| formula | space group | theory | real part of the dielectric function at 633 nm | imaginary part of the relative permittivity at 633 nm |
|---|---|---|---|---|
| nickel ruthenium silicide (Ni3RuSi4) | Pm | r2SCAN | 8.1 | 19 |